Computed values

PET-OMAD-S (machine-learned potential) run on ZrPdCuIn [P42/mmc] finished: cell volume (Z = 2) = 134.4 Å³
SevenNet-0 (machine-learned potential) run on As2 Ge1 La6 [Amm2] finished: cell volume (18 atoms) = 535.1 Å³
r2SCAN+rVV10 run on La5Sb2AsN [P4/mmm] finished: cell volume (Z = 1) = 268.7 Å³
GFN1-xTB (tight binding) run on lead tin zinc selenide (Pb5SnZnSe7) [R3m] finished: cell volume (hexagonal axes, Z = 3) = 1048 Å³, volume per atom = 24.96 Å³
PET-OMat-S (machine-learned potential) run on sodium thallium oxide (NaTlO2) [R-3m] finished: cell volume (hexagonal axes) = 169.2 Å³, number of atoms in the cell = 12
PBEsol run on magnesium copper sulfide (MgCu2S2) [R-3m] finished: cell volume (hexagonal axes, Z = 3) = 232.2 Å³, volume per atom = 15.48 Å³
r2SCAN+U+rVV10 run on (VO)2(SeO3)2·5H2O [C2/c] finished: cell volume (108 atoms) = 1077 Å³
PET-OMAD-S (machine-learned potential) run on sodium scandium telluride (NaScTe2) [P-3m1] finished: cell volume = 112.4 Å³, number of formula units Z = 1, volume per atom = 28.11 Å³
r2SCAN run on sodium europium fluoride (Na2EuF6) [Amm2] finished: cell volume (Z = 2) = 219.1 Å³
r2SCAN run on MnInAl2 intermetallic [P4/nmm] finished: cell volume = 1256 Å³, number of atoms in the cell = 72
PBEsol run on BaCu2Ga [R-3m] finished: cell volume (hexagonal axes) = 261.3 Å³, number of atoms in the cell = 12
r2SCAN+SOC run on Ta3Cu2 intermetallic [I4/mmm] finished: cell volume (10 atoms) = 155.5 Å³
PBEsol run on strontium niobium zirconium oxide (Sr3Nb2ZrO9) [P-3m1] finished: cell volume (Z = 1) = 200.1 Å³
PET-OMAD-S (machine-learned potential) run on barium strontium copper oxide (Ba2SrCu3O6) [C2/m] finished: cell volume = 340.3 Å³, number of formula units Z = 2
r2SCAN run on H2 Na4 P4 Ru1 [P4/mnc] finished: cell volume = 365.6 Å³, number of formula units Z = 2
LDA run on barium tin titanium oxide (Ba2SnTiO6) [Fm-3m] finished: cell volume (Z = 4) = 516.7 Å³
PET-OMAD-S (machine-learned potential) run on ordered KBa1.5Sr0.5Ca [R3m] finished: cell volume (hexagonal axes) = 1334 Å³, number of atoms in the cell = 24
MACE-MPA-0 (machine-learned potential) run on ZrCo2P2 [P-3m1] finished: cell volume (5 atoms) = 70.51 Å³
PBEsol run on Pb1 S1 Se1 Sn1 [R3m] finished: cell volume (hexagonal axes) = 311.7 Å³, number of formula units Z = 3, volume per atom = 25.98 Å³
MACE-MPA-0 (machine-learned potential) run on Ge3 Sn1 Te4 [Cm] finished: cell volume = 476.1 Å³, number of formula units Z = 2
r2SCAN run on lithium lead bromide (LiPbBr3) [P21/m] finished: cell volume = 327.3 Å³, number of formula units Z = 2
r2SCAN run on vacancy-ordered double perovskite rubidium hexachlorostannate [Fm-3m] finished: cell volume (Z = 4) = 1047 Å³
AM05 run on B2 Ba2 Ca1 O6 [R-3m] finished: cell volume (hexagonal axes, Z = 3) = 453.7 Å³
r2SCAN+rVV10 run on Al2 As1 Ge1 K1 [P-3m1] finished: cell volume (Z = 2) = 240.5 Å³, volume per atom = 24.05 Å³